Calculated properties

We ran r²SCAN+rVV10 on Fd-3m LaRu2(111) on P-3m1 HfTe2(0001) and found that its ideal work of separation is 1.41 J/m², its shortest distance across the interface is 2.61 Å and its work function difference (LaRu$_2$ minus HfTe$_2$) is -2.07 eV.

When the (001) surface of SrRuO4 [I41/a] (ending in 2 O over SrRu, from the bulk band edges) is calculated with HSE06, the E$_{vac}$ − E$_{VBM}$ is 6.5 eV.

When GdMn$_{12}$ [No. 44] is calculated with r2SCAN, the logarithmic derivative of the magnetic moment with respect to volume is 0.62 and the bulk modulus under hydrostatic loading is 65.5 GPa.

We ran r2SCAN on YGeS3 [P21/c] and found that its volume is 22 A^3/atom.

When CuNbO$_3$Cl [No. 2] is calculated with r2SCAN, the VB1–VB2 splitting in the spin channel of the VBM is 0.40 eV.

When Y3Mg3PdCuAg [P-6] is calculated with r2SCAN, the σ$_{abs}$/V for a small spherical nanoparticle in water at λ = 400–700 nm is 25 μm²/μm³ and the σ$_{abs}$/V for a small spherical nanoparticle in water at λ = 700–1350 nm is 5.4 μm²/μm³.

We ran PBEsol on Na$_2$ZnSiSe$_4$ [No. 121] (lattice parameters set to Na$_2$CdSiSe$_4$ values) and found that its median optical transition energy is 5.122 eV.

When a La-on-Hg substitution in cinnabar-type mercury selenide [No. 154] (at the defect's most favorable μ limit) is calculated with r²SCAN+rVV10 with HSE06 band edges (remark: further charges may be stable), the formation energy at the VBM for charge state +1 is 0.20 eV and the formation energy at the VBM for charge state 0 is 1.61 eV.

We ran r²SCAN+rVV10 on KCuPuTe3 [Cmcm] and found that its distance to the convex hull is 7 meV atom⁻¹, its cohesive energy E$_c$ is 3.70 eV per atom, its density is 6.43 g cm⁻³ and its formation energy per atom including spin-orbit coupling is -0.996 eV per atom.

We ran r2SCAN on a neutral Pt-site vacancy in Y$_3$Pt$_4$Ge$_6$ [No. 11] (Wyckoff 2e, x = 0.65, y = 0.25, z = 0.6, platinum-rich growth conditions) and found that its E$_f$ (unrelaxed) is 2.56 eV and its variation of the total magnetic moment is 0.0 μ_B.

When MgZnGe2As4 [Pc] is calculated with r²SCAN+rVV10, the shear modulus G is 34 GPa and the Young's modulus (Y) is 88 GPa.

We ran r²SCAN+rVV10 with HSE06 band edges on a Se-site vacancy in W$_2$Se$_3$S [No. 187] (2g (0, 0, 0.19), in the defect's most favourable growth limit) and found that its energy of defect formation with the Fermi level at the gap centre is 2.06 eV.

When VCu$_4$Zn$_5$ [No. 123] is calculated with r2SCAN, the V 3d contribution to N(E$_F$) in states per eV per V atom is 0.70, the Cu 3d contribution to N(E$_F$) in states per eV per Cu atom is 0.068 and the Zn 3d contribution to N(E$_F$) in states per eV per Zn atom is 0.008.

When CsRbFe$_2$I$_8$ [No. 12] is calculated with r²SCAN+U+rVV10, the distance to the convex hull is 66 meV atom⁻¹, the density is 4.08 g cm⁻³ and the formation energy per atom including spin-orbit coupling is -0.751 eV per atom.

When Ga5P3As2 [Imm2] is calculated with PET-MAD-S 1.6+D3(BJ) (machine-learned potential), the lowest optical-branch frequency at the BZ center (negative for an imaginary mode) is 71.57 cm⁻¹, the mean κ$_{lat}$ (T = 300 K) is 32.86 W m⁻¹ K⁻¹ and the average κ$_L$ at room temperature (isotopically pure) is 33.77 W m⁻¹ K⁻¹.

When Gd-155 Moessbauer spectrometry of Gd(TeO$_3$)F [No. 11] is calculated with r2SCAN, the Gd isomer shift relative to the SmPd$_3$ source is 0.56 mm/s, the electric quadrupole interaction parameter eQV_zz for gadolinium is 2.79 mm/s, the principal component of the electric field gradient at the gadolinium site is 6.35 ×10²¹ V/m² and the η$_Q$(Gd) is 0.49.

We ran LDA on Pb$_3$SSe$_2$ [No. 164] (remark: doubtful: the gap is so narrow that the bands may be inverted) and found that its CBM effective mass is 0.11 m_e.

When Ag$_3$TeSe$_3$Br [No. 160] is calculated with r²SCAN+rVV10, the distance to the convex hull is 28 meV atom⁻¹, the cohesive energy E$_c$ is 2.85 eV per atom, the density is 5.73 g cm⁻³ and the formation energy per atom including spin-orbit coupling is -0.141 eV per atom.

We ran HSE06 on Ca on Hf's site next to a vacancy of O in monoclinic HfO2 [P21/c] (remark: shallow levels aren't counted) and found that its q$_{min}$ (most negative stable charge) is -2 e.

We ran r2SCAN on ZnTe6O13 [R-3] and found that its distance to the convex hull is 8 meV atom⁻¹, its cohesive energy E$_c$ is 3.72 eV per atom, its density is 6.00 g cm⁻³ and its formation energy per atom including spin-orbit coupling is -1.103 eV per atom.

We ran r2SCAN on Y$_3$Pd$_2$Ge$_4$ [No. 12] and found that its formation energy from the elements is -0.9 eV per atom.

We ran r2SCAN on Sc$_4$Mg$_3$In$_2$ [No. 164] and found that its σ$_{abs}$/V for a small spherical nanoparticle in water at λ = 400–700 nm is 22 μm²/μm³ and its σ$_{abs}$/V for a small spherical nanoparticle in water at λ = 700–1350 nm is 5.0 μm²/μm³.

We ran r2SCAN on Rb$_2$Cu$_2$TiS$_4$ [No. 132] and found that its C$_{11}$ is 81.8 GPa, its C$_{12}$ is 18.1 GPa, its C$_{13}$ is 20.5 GPa, its C$_{33}$ is 54.6 GPa, its C$_{44}$ is 17.5 GPa and its C$_{66}$ is 25.5 GPa.

When Zn$_2$Cd$_4$SeTe$_5$ [No. 156] (+3% biaxial strain parallel to (0001)) is calculated with CHGNet 0.3.0 (machine-learned potential), the lowest optical-branch frequency at the BZ center (negative for an imaginary mode) is 10.50 cm⁻¹.

We ran HSE06+BSE on h-magnesium oxide and found that its binding energy of the lowest zero-momentum exciton is 0.622 eV, its excitation energy of the lowest-lying bright excitonic state is 4.361 eV and its index of refraction at 589 nm (excitons included) is 1.766. In the lab, MgO (Fm-3m) shows a refractive index of 1.73 (at 589 nm). In the lab, MgO (rocksalt, Fm-3m) shows an exciton binding energy of 140 meV.

When the (221) facet of Cs$_3$BiTe$_3$ [No. 198] is calculated with r²SCAN+rVV10 (remark: perhaps lowered by a distortion), the E$_{surf}$ is 0.3 J/m².

We ran r2SCAN on Li6Br5Cl [C2/m] and found that its 4p-projected electron count per Br site in the occupied bands is 5.7, its band center ε_4p − E$_{VBM}$ of occupied Br states is -1.30 eV, its 3p-projected electron count per Cl site in the occupied bands is 5.8 and its band center ε_3p − E$_{VBM}$ of occupied Cl states is -1.98 eV.

When strontium hexafluorotitanate [No. 166] is calculated with r2SCAN, the electron DOS mass m$_{de}$ is 15 m_e, the effective DOS N$_c$ (T = 300 K) is 1.5e+21 per cm³, the gap to the next-higher conduction band is 0.00 eV, the effective mass of holes is 2.9 m_e, the hole density-of-states effective mass is 3.6 m_e and the hole effective density of states (Nv) at room temperature is 1.7e+20 per cm³.

We ran r2SCAN on Sr$_2$LaF$_8$ [No. 71] and found that its distance to the convex hull is 57 meV atom⁻¹, its cohesive energy E$_c$ is 5.22 eV per atom and its density is 5.06 g cm⁻³.

We ran r²SCAN+U on Mn$_2$FeOsO$_6$ [No. 146] and found that its bulk modulus B$_0$ is 164 GPa.

We ran SCAN on RhVO4 [Pnc2] and found that its total magnetic moment per atom is 0.0 μ_B/atom.

When a Cl-on-O substitution in CaZn$_3$O$_4$ [No. 8] (Wyckoff site 2a, x = 0.31, y = 0, z = 0.29) is calculated with r²SCAN with HSE06 band edges (remark: further charges may be stable), the (+1/0) level relative to the valence band maximum is 2.98 eV and the donor ionization energy (+1/0) is 0.04 eV.